Simulation summary

We ran r²SCAN on a random alloy of Dy0.125Al1.875O3 (space group No. 167) and found that its V/N is 8.8 Å^3/atom. When MgPd6As2 (space group No. 12) is calculated with r²SCAN, the V/N is 15.4 Å^3/atom.